Computed values

r2SCAN predicts that Cu$_{6}$VWSe$_{8}$ (F$\bar{4}$3m, no. 216) has a field gradient Vzz (Cu) of 5.45 ×10²¹ V/m², a field gradient's asymmetry (Cu) of 0.22, a quadrupole coupling size (Cu) of 29.0 MHz, a highest NQR line (Cu) of 14.6 MHz, a field gradient Vzz (V) of -6.46 ×10²¹ V/m² and a field gradient's asymmetry (V) of 0.00.
r2SCAN gives Cl on the O site (ClO) (site 1 of 7) in Y$_{3}$TaO$_{7}$ (P$\bar{1}$, no. 2) (sublattice concentration 1/28) a substitution energy of 3.65 eV.
r2SCAN+rVV10 gives SnBrCl (Pnma, no. 62) a field gradient Vzz (Cl) of 6.27 ×10²¹ V/m², a field gradient's asymmetry (Cl) of 0.33, a quadrupole coupling size (Cl) of 12.4 MHz and a highest NQR line (Cl) of 6.31 MHz.
LDA gives MnBi$_{2}$GeS$_{6}$ (R3, no. 146) (remark: not the ground state) a largest spin moment on one atom of 2.839 μB.
r2SCAN gives the rhodium–titanium anti-site defect pair in TiRh$_{3}$ (Pm$\bar{3}$m, no. 221) (charge: 0) an energy to exchange two nearby atoms of 1.84 eV.
r2SCAN gives CaPtAs (I4$_{1}$md, no. 109) a states at the Fermi level per eV per atom of its element (Ca 3d) of 0.17, a states at the Fermi level per eV per atom of its element (Pt 5d) of 0.32, a states at the Fermi level per eV per atom of its element (As 4s) of 0.021 and a states at the Fermi level per eV per atom of its element (As 4p) of 0.47.
r2SCAN predicts that Pd2Au3In3 (P-62m) (remark: metallic, and in good metals electrons carry most of the heat) has a bulk over shear modulus of 3.32, a longitudinal sound speed of 3.59 km/s, a transverse sound speed of 1.66 km/s, a mean sound speed of 1.87 km/s, a Debye temperature of 211 K and a minimum lattice thermal conductivity of 0.55 W/(m K).
HSE06 gives zirconium molybdate (ZrMo$_{2}$O$_{8}$) (C2/m, no. 12) an electronic permittivity of 3.96, a refractive index of 1.99, a birefringence of 0.163, a reflectance below the gap of 0.110 and an electronic polarisability of 18.6 Å³ per formula unit.
r2SCAN predicts that ReB2-type MnB2 (P63/mmc) has a density of 5.51 g/cm³, a cohesive energy of 5.41 eV/atom and a states at Fermi level of 0.23 per eV per atom. When MnB2 (hexagonal, P6/mmm) is measured, the density is 5.3 g/cm³ (298 K).
HSE06 predicts that MgIn$_{2}$GeN$_{4}$ (Pm, no. 6) has a computed band gap of 1.41 eV.
r2SCAN+rVV10 predicts that Ba2AuBi2 (C2/m) (remark: metallic, and in good metals electrons carry most of the heat) has a bulk over shear modulus of 1.82, a longitudinal sound speed of 2.74 km/s, a transverse sound speed of 1.54 km/s, a mean sound speed of 1.71 km/s, a Debye temperature of 155 K and a minimum lattice thermal conductivity of 0.30 W/(m K).
HSE06 with spin–orbit coupling predicts that holes in the valence band of Pb$_{3}$TiO$_{5}$ (P2$_{1}$, no. 4) has a Seebeck coefficient at 900 K (doping 1e+18 per cm³) of 685 μV/K, a Seebeck coefficient at 900 K (doping 1e+19 per cm³) of 487 μV/K, a Seebeck coefficient at 900 K (doping 1e+20 per cm³) of 292 μV/K and a Seebeck coefficient at 900 K (doping 1e+21 per cm³) of 121 μV/K.
r2SCAN gives MnPd$_{2}$Au$_{2}$ (C2/m, no. 12) a bulk modulus of 154 GPa.
r2SCAN predicts that YScSn (P4/nmm) has a field gradient Vzz (Sn) of 2.49 ×10²¹ V/m² and a field gradient's asymmetry (Sn) of 0.00.
r2SCAN gives Zr$_{3}$O (P6$_{3}$22, no. 182) a mean Bader basin volume (Zr) of 20.5 Å³ and a mean Bader basin volume (O) of 10.3 Å³.
r2SCAN+rVV10 gives Tl$_{4}$SnTe$_{3}$ (I4/mcm, no. 140) (remark: has imaginary modes; without LO-TO splitting) a top optical phonon of 105 cm-1.